We ran DFT-r2SCAN on ScPr7Cs24O24(010) (space group Cm) (remark: perhaps lowered by a distortion) and found that its E_surf is 0.26 J/m2.
When wurtzite CuI(10-10) (space group P63mc) (top layer CuI, then CuI) is calculated with r2SCAN+rVV10, the E_surf is 0.26 J/m2.
Experiment gives Ni (Fm-3m) a mean surface energy of 1.9 J/m² (at high temperature, weighted wire creep). We ran DFT-r2SCAN on Ni(111) and found that its E_surf is 2.13 J/m2.
We ran r2SCAN+rVV10 on B33 AlZr(100) and found that its E_surf is 2.06 J/m2.
We ran DFT-r2SCAN on W2CuLi2O8(101) (space group P-1) (top layer Li, then O and O) and found that its E_surf is 0.64 J/m2.
When Ga3ScN4(31-3) (space group Cm) is calculated with DFT-r2SCAN, the E_surf is 1.64 J/m2.
When In12Au7Ba2(11-21) (space group P-6) is calculated with DFT-r2SCAN, the E_surf is 0.60 J/m2.
We ran DFT-r2SCAN on W2ZrO8(110) (space group P213) and found that its E_surf is 0.66 J/m2.
When the (100) surface of Cs2CdSnTe4 (space group I-4) is calculated with DFT-r2SCAN, the E_surf is 0.21 J/m2.
We ran DFT-r2SCAN on CrB-type PtZr(110) and found that its E_surf is 1.92 J/m2.
We ran r2SCAN+rVV10 on CdHg3Se4(110) (space group Pmn21) (top layer HgSe, then HgSe, HgSe and CdSe) and found that its E_surf is 0.27 J/m2.
We ran r2SCAN+rVV10 on GaNbCo2(211) (space group P4/mmm) and found that its E_surf is 2.57 J/m2.
When the (21-30) surface of wurtzite BeO (space group P63mc) (ending in BeO over BeO) is calculated with DFT-r2SCAN, the E_surf is 1.63 J/m2.
When AlZr3C2 MAX phase(10-10) is calculated with DFT-r2SCAN, the E_surf is 1.88 J/m2.
When BeTi(100) (space group Pm-3m) is calculated with DFT-PBEsol, the E_surf is 2.80 J/m2.
We ran DFT-r2SCAN on FeSc6Te2(11-20) (space group P-62m) and found that its E_surf is 0.95 J/m2.
When VNb2C2(101) (space group C2/m) is calculated with DFT-r2SCAN, the E_surf is 2.36 J/m2.
We ran HSE12s on W6NbTa(100) (space group Imm2) (7.9 Å film) (remark: doubtful: it includes the strain energy of another functional's geometry) and found that its E_surf is 4.27 J/m2.
When the (100) surface of Tl2Si2Se5 (space group Cmcm) is calculated with DFT-r2SCAN, the E_surf is 0.18 J/m2.
We ran WC on InAuSb(110) (space group F-43m) (11.8 Å film) and found that its E_surf is 0.56 J/m2.
We ran DFT-r2SCAN on AlHo2Si2(011) (space group Immm) (top layer HoSi, then Al) and found that its E_surf is 1.29 J/m2.
When ZnCo3(110) (space group P4/mmm) (3.6 Å film) is calculated with DFT (LDA) (remark: doubtful: it includes the strain energy of another functional's geometry), the E_surf is 2.56 J/m2.
We ran DFT-r2SCAN on V8TlSe14S2(101) (space group Pm) and found that its E_surf is 0.14 J/m2.
When the (010) surface of Y3C2 (space group C2/m) is calculated with DFT-r2SCAN, the E_surf is 1.14 J/m2.
We ran DFT-r2SCAN on ZnNi3Ce2Si4(112) (space group P-4m2) and found that its E_surf is 1.50 J/m2.
When Ga3Y5(21-32) (space group P63/mcm) is calculated with DFT-r2SCAN, the E_surf is 1.17 J/m2.
We ran DFT-r2SCAN on ZnMgS2(103) (space group I-42d) and found that its E_surf is 0.74 J/m2.
We ran r2SCAN+U on Sr2Mn3H2P4O16(100) (space group P21/c) (top layer O, then Sr) and found that its E_surf is 0.62 J/m2.
When Sc5Te2(001) (space group Cmcm) (top layer Sc5Te2, then Sc5Te2) is calculated with DFT-r2SCAN, the E_surf is 0.89 J/m2.
When Os2GeSi(10-2) (space group P21) is calculated with DFT-r2SCAN, the E_surf is 2.04 J/m2.
When the (11-20) surface of Cs4LiMgFe2(CN)12 (space group R-3m) is calculated with DFT-r2SCAN, the E_surf is 0.37 J/m2.
When Ga2ZnMgS5(0001) (space group P3m1) is calculated with DFT-r2SCAN, the E_surf is 0.08 J/m2.